Calculated properties

Hf29.9Si4.5Y3O41.3N21.3 glass / r²SCAN+rVV10 (remark: a learned potential made the glass) / ρ: 8.774 g/cc / Young's modulus: 148.407 GPa / average cation coordination number: 5.865 / average distance between bonded atoms: 2.115 Å / energy of formation: -2.927 eV atom⁻¹
post-perovskite CaRhO3 / DFT (r2SCAN) / mass density: 5.73 g/cc / energy relative to competing phases: -24 meV atom⁻¹ / E_coh per atom: 5.12 eV atom⁻¹ / D(E_F): 0.29 per eV per atom
cubic Pt2CuAl in Fm-3m / DFT (r2SCAN) / mass density: 14.51 g/cc / average nearest-neighbor distance ⟨d_NN⟩: 2.614 Å / lattice parameter a: 6.038 Å / closest interatomic contact involving platinum: 2.614 Å
hexagonal Ba3Sr3Zn2In in P-62m / DFT (r2SCAN) / mass density: 4.13 g/cc
hexagonal BaHgP in P63/mmc / DFT (PBEsol) / mass density: 7.525 g/cc / average nearest-neighbor distance ⟨d_NN⟩: 2.895 Å / lattice parameter a: 4.505 Å / length of lattice vector c: 9.262 Å / avg. NN distance at the Hg site (3 neighbors): 2.601 Å
monoclinic CsAlS3 in P21/c / r²SCAN+rVV10 / mass density: 3.05 g/cc / energy relative to competing phases: 21 meV atom⁻¹ / E_coh per atom: 3.98 eV atom⁻¹
tetragonal Nb11O14(AsO4)9 in P-4 / DFT (r2SCAN) / mass density: 4.66 g/cc / energy relative to competing phases: 9 meV atom⁻¹ / E_coh per atom: 5.56 eV atom⁻¹
cubic Co2AlSi in Fm-3m, ε_biax = +1.6% in the (110) plane / DFT (r2SCAN) / mass density: 6.511 g/cc / average nearest-neighbor distance ⟨d_NN⟩: 2.405 Å / minimum distance from Co to its nearest neighbors: 2.402 Å / longest Co bond length in the first coordination shell: 2.455 Å / (110) out-of-plane strain: -1.093 %
AlNb3O6 in P1 / DFT (r2SCAN) / mass density: 5.52 g/cc / energy relative to competing phases: 104 meV atom⁻¹ / E_coh per atom: 6.66 eV atom⁻¹
Te–O–W–Na–Nb glass (20.9 at.% Te, 66.9 at.% O, 5.7 at.% W, 4.2 at.% Na and 2.4 at.% Nb) / r²SCAN+rVV10 (remark: a learned potential made the glass) / ρ: 5.59 g/cc
hexagonal CoZn2Al6 in P-62m / DFT (r2SCAN) / mass density: 4.41 g/cc
cubic Sr2ScVO6 in Fm-3m / r²SCAN+rVV10 / mass density: 5.03 g/cc / energy relative to competing phases: 52 meV atom⁻¹ / E_coh per atom: 6.31 eV atom⁻¹
GeTeI in P-1 / r²SCAN+D3(BJ) / mass density: 4.923 g/cc / average nearest-neighbor distance ⟨d_NN⟩: 2.528 Å / average nearest-neighbor distance around Ge (CN = 4): 2.547 Å
Ta17.8Ba6.2Ge4.9Si3.6O67.6 glass / r²SCAN+rVV10 (remark: a learned potential made the glass) / ρ: 6.09 g/cc
monoclinic Na5GaGe2 in P21/m / DFT (r2SCAN) / mass density: 2.61 g/cc / energy relative to competing phases: -33 meV atom⁻¹ / E_coh per atom: 2.19 eV atom⁻¹
Si25.4Sr6.6Y4.8O60N3.2 glass / a learned potential / ρ: 3.129 g/cc / total atom concentration: 69.124 atoms/nm³ / average cation coordination number: 4.832
ScHf3Co8 in R3m / DFT (r2SCAN) / mass density: 10.70 g/cc / energy relative to competing phases: 18 meV atom⁻¹ / E_coh per atom: 5.35 eV atom⁻¹ / D(E_F): 0.62 per eV per atom
orthorhombic TiNb2 in Cmcm, nonmagnetic calculation / DFT (r2SCAN) / mass density: 7.33 g/cc / E_coh per atom: 5.79 eV atom⁻¹ / D(E_F): 1.354 per eV per atom
GeAsSbSe glass (atomic ratio Ge:As:Sb:Se = 12:23:25:40) / r²SCAN+rVV10 (remark: a learned potential made the glass) / ρ: 4.984 g/cc / Young's modulus: 21.744 GPa / mean coordination number (MCN): 2.760 / average distance between bonded atoms: 2.561 Å / energy of formation: -0.069 eV atom⁻¹
Si22.9La14.6O51.8N10.6 glass / r²SCAN+rVV10 (remark: a learned potential made the glass) / ρ: 4.32 g/cc
AgHg2GaSe3S in Cm / DFT (r2SCAN) / mass density: 6.707 g/cc / average nearest-neighbor distance ⟨d_NN⟩: 2.447 Å / lattice parameter a: 8.527 Å / unit-cell parameter b: 8.523 Å / length of lattice vector c: 7.137 Å / lattice angle β of the conventional cell: 126.0 degrees
K2Pd2Se in I4/mmm / DFT (r2SCAN) / mass density: 4.74 g/cc / energy relative to competing phases: 301 meV atom⁻¹ / E_coh per atom: 2.96 eV atom⁻¹
PON in Ima2 / DFT (r2SCAN) / mass density: 2.55 g/cc / energy relative to competing phases: 35 meV atom⁻¹ / E_coh per atom: 4.92 eV atom⁻¹
cubic Pd2Si3Ge in Pn-3m / DFT (r2SCAN) / mass density: 6.187 g/cc / average nearest-neighbor distance ⟨d_NN⟩: 2.526 Å / lattice parameter a: 5.833 Å / avg. NN distance at the Pd site (8 neighbors): 2.526 Å